DFT results

α-ZnAl2S4
functional: r2SCAN+rVV10, averaged at 300 K
direction-averaged hole mass: 0.73 m_0

monoclinic Mg5CdS6 (C2/m)
functional: r2SCAN, averaged at 300 K, over all directions
direction-averaged hole mass: 0.68 m_0